Computed values

Crystal & Space group & Method & Volume of the conventional unit cell (7 atoms) [Å³] \\
\hline
CrGa2S4 & P-3m1, No. 164 & rVV10 & 145.7 \\